First-principles data

C₁₂H₁₆FNO₅ (P2₁)
functional: r2SCAN+rVV10
unit cell volume: 585.9 Å³
number of atoms in the cell: 70